NbMoPtAl5 (Pmm2, #25)
functional: GGA-PBEsol
unit-cell volume (Z = 1): 121.4 Å³

Ca2Eu(BO3)2 (C2/c)
functional: r²SCAN
unit cell volume: 535.9 Å³
number of atoms in the cell: 44

Li2SiS2Se (Imm2, #44)
functional: PET-OMAD-S (machine-learned potential)
volume of the unit cell: 241.4 Å³
number of formula units Z: 2

NaMnF4 (C2/m)
functional: r2SCAN+U+rVV10
conventional cell volume (Z = 2): 151.9 Å³

Cd2HgZn3Se6 (P3m1, #156)
functional: MACE-MPA-0+D3(BJ) (machine-learned potential)
volume of the unit cell: 310.2 Å³
number of atoms in the cell: 12

SrPtGa3 (Cmcm, #63)
functional: r²SCAN
unit cell volume (Z = 4): 402.4 Å³
volume per atom: 20.12 Å³

Pt2CuAl (Pmmm)
functional: optB88-vdW
cell volume V: 56.62 Å³
number of formula units Z: 1
volume per atom: 14.15 Å³

CsCaYTe3 (P2_1/m, #11)
functional: r2SCAN+rVV10
unit cell volume: 442.6 Å³
number of atoms in the cell: 12